Q: What does r2SCAN+rVV10, against HSE06's band edges give for Mg at the Al position (Mg_Al) in Al6BeAs4Se4 (#216)?
A: The dopant acceptor level above the valence-band top is 0.51 eV and the defect's deepest level, from the nearer band edge is 0.51 eV.